| Formula | Symmetry | Functional | Result |
|---|---|---|---|
| As1 Ir1 La1 | #109 | r²SCAN | stiffness coefficient c11 160 GPa; stiffness coefficient c12 87.8 GPa; stiffness coefficient c13 111 GPa; stiffness coefficient c33 205 GPa; stiffness coefficient c44 31.8 GPa; stiffness coefficient c66 44.3 GPa |
| Ba2 S4 Sr1 Y1 | #10 | r2SCAN+rVV10 | stiffness coefficient c44 50.7 GPa; stiffness coefficient c55 48.5 GPa; stiffness coefficient c66 36.6 GPa; stiffness coefficient c15 -16.5 GPa; stiffness coefficient c25 18.1 GPa; stiffness coefficient c35 -0.9 GPa |
| Hf1 Zr3 | #25 | r²SCAN | stiffness coefficient c11 164 GPa; stiffness coefficient c12 63.7 GPa; stiffness coefficient c13 65.8 GPa; stiffness coefficient c22 177 GPa; stiffness coefficient c23 63.5 GPa; stiffness coefficient c33 163 GPa |
| Li1 O3 P1 | #14 | r²SCAN | stiffness coefficient c44 7.3 GPa; stiffness coefficient c55 31.5 GPa; stiffness coefficient c66 13.7 GPa; stiffness coefficient c15 -5.2 GPa; stiffness coefficient c25 -1.2 GPa; stiffness coefficient c35 -0.7 GPa |
| PdCuAl3 | P3m1 | r²SCAN | stiffness coefficient c11 220 GPa; stiffness coefficient c12 83.3 GPa; stiffness coefficient c13 64.6 GPa; stiffness coefficient c33 293 GPa; stiffness coefficient c44 76.0 GPa; stiffness coefficient c14 6.2 GPa |
| K2CeTa5O15 | P4/mbm | r2SCAN+U | stiffness coefficient c11 321 GPa; stiffness coefficient c12 113 GPa; stiffness coefficient c13 82.9 GPa; stiffness coefficient c33 447 GPa; stiffness coefficient c44 79.1 GPa; stiffness coefficient c66 120 GPa |
| defect chalcopyrite HgGa2S4 | - | r²SCAN | stiffness coefficient c11 62.2 GPa; stiffness coefficient c12 29.6 GPa; stiffness coefficient c13 36.6 GPa; stiffness coefficient c33 62.8 GPa; stiffness coefficient c44 33.6 GPa; stiffness coefficient c66 31.4 GPa |
| B-Ta2O5 | - | r²SCAN | stiffness coefficient c46 -22.2 GPa |
| Mg1 Mn1 S4 V1 | #44 | r²SCAN | stiffness coefficient c44 39.9 GPa; stiffness coefficient c55 38.8 GPa; stiffness coefficient c66 9.4 GPa |
| Al16 Rh3 | #68 | r²SCAN | stiffness coefficient c44 40.5 GPa; stiffness coefficient c55 57.9 GPa; stiffness coefficient c66 44.2 GPa |
| Sb1 Te1 Y1 | #62 | r2SCAN+rVV10 | stiffness coefficient c44 39.8 GPa; stiffness coefficient c55 38.7 GPa; stiffness coefficient c66 64.7 GPa |
| Mn1 Zn11 Zr1 | #12 | r²SCAN | stiffness coefficient c44 90.1 GPa; stiffness coefficient c55 71.6 GPa; stiffness coefficient c66 68.3 GPa; stiffness coefficient c15 -2.6 GPa; stiffness coefficient c25 -3.7 GPa; stiffness coefficient c35 4.3 GPa |
| Ba4 Ga6 O12 S1 | #217 | r²SCAN | stiffness coefficient c11 103 GPa; stiffness coefficient c12 66.0 GPa; stiffness coefficient c44 33.1 GPa |
| Pr5 Sn3 | #140 | r²SCAN | stiffness coefficient c11 107 GPa; stiffness coefficient c12 42.9 GPa; stiffness coefficient c13 28.1 GPa; stiffness coefficient c33 68.8 GPa; stiffness coefficient c44 11.8 GPa; stiffness coefficient c66 36.2 GPa |
| SrCa2S3 | P-3m1 | r²SCAN | stiffness coefficient c11 108 GPa; stiffness coefficient c12 29.7 GPa; stiffness coefficient c13 36.2 GPa; stiffness coefficient c33 103 GPa; stiffness coefficient c44 46.8 GPa; stiffness coefficient c14 9.5 GPa |
| Al1 Ca3 Na3 Sb4 | #186 | r2SCAN+rVV10 | stiffness coefficient c11 62.0 GPa; stiffness coefficient c12 23.4 GPa; stiffness coefficient c13 18.9 GPa; stiffness coefficient c33 56.2 GPa; stiffness coefficient c44 15.8 GPa |